Computed values

crystal  space group  case  method  remark  result
Zr₂B  R3̄m  -  r2SCAN  -  plasma energy 3.7 eV; root mean square Fermi speed 0.41 ×10⁶ m/s; coupling weighted logarithmic mean phonon energy 15 meV; coupling weighted root mean square phonon energy 21 meV; lambda times mean square phonon energy 240 meV²; phonon energy below which half of lambda lies 13 meV
cesium hexaiodotellurate  Fm3̄m  -  r2SCAN+SOC  The undoped crystal's own electrons and holes change the coefficient by 10 μV/K or more up to 10¹⁸ per cm³ at 900 K, and the second set's often at heavier doping and lower temperature too. Those values hang on the gap, and on giving electrons and holes the same relaxation time. r2SCAN usually makes a gap too narrow. HSE06 gives these bands a gap of 1.58 eV  undoped Seebeck coefficient with scattering by density of states (900 K) -710 μV/K
Cs2K4Zn2O5  C2/m  -  r2SCAN  -  mean Bader basin volume (Cs) 35.6 Å³; mean Bader basin volume (K) 19.9 Å³; mean Bader basin volume (Zn) 14.7 Å³; mean Bader basin volume (O) 18.6 Å³
Ag₂CdSnSeS₃  Cm  conduction electrons  r2SCAN+SOC  The undoped crystal's own electrons and holes change the coefficient by 10 μV/K or more up to 10¹⁸ per cm³ at 900 K, and the second set's often at heavier doping and lower temperature too. Those values hang on the gap, and on giving electrons and holes the same relaxation time. r2SCAN usually makes a gap too narrow. HSE06 gives these bands a gap of 1.14 eV  Seebeck coefficient at 600 K (doping 1e+18 per cm³) -313 μV/K; Seebeck coefficient at 600 K (doping 1e+19 per cm³) -146 μV/K; Seebeck coefficient at 600 K (doping 1e+20 per cm³) -51 μV/K
Pt₃Au₂Cu₄ (100) surface  C2/m  16.0 Å slab  EAM (force field)  -  surface energy 2.09 J/m²
KBe₂VF₈  R3̄  -  r2SCAN+U  -  magnetisation 0.15 T
CdMn₂(P₂O₇)₂  P1̄  -  HSE06  -  calculated least direct gap 3.27 eV
LaYCu₂O₂Se₂  P4mm  -  r2SCAN  -  bulk modulus 86 GPa
ZnGaAlTe3Se  P1  holes  HSE06+SOC  -  Seebeck coefficient at 300 K (doping 1e+18 per cm³) 407 μV/K; Seebeck coefficient at 300 K (doping 1e+19 per cm³) 222 μV/K; Seebeck coefficient at 300 K (doping 1e+20 per cm³) 103 μV/K; Seebeck coefficient at 300 K (doping 1e+21 per cm³) 45 μV/K
SiTe2  Pa-3  -0.8% uniaxial strain along [111]  OFR2  -  volume 25.5 Å³ per atom
Eu₅O₄(SeO₃)₂I₃  C2/m  -  r2SCAN  -  sizes of spin moments (with spin-orbit coupling, Eu) 6.03 μB; net spin moment (with spin-orbit coupling) 29.95 μB per formula unit
MgRh₄Ga₃  Pmmm  -  r2SCAN  -  nearest neighbours (Rh–Ga) 2.53 Å; nearest neighbours (Mg–Rh) 2.61 Å
AlB₂N₂As  Fmm2  -  TASK  -  mean electron effective mass 0.56 electron masses
potassium hexafluoroarsenate  R3̄m  S at the F position  r2SCAN with HSE06 band edges  further charges may be stable  transition level below conduction band (+3/+2) 6.29 eV; transition level above valence band (+2/+1) 2.07 eV; transition level below conduction band (+2/+1) 5.89 eV; transition level above valence band (+1/0) 3.22 eV; transition level below conduction band (+1/0) 4.74 eV
ordered LaSb₀.₂₅As₀.₇₅  Pm3̄m  -  PBEsol  -  bulk modulus 67 GPa
AuBe5-type ZrNi5  F-43m  -  r2SCAN+SOC  -  orbital moments (spins along a, Zr) -0.003 μB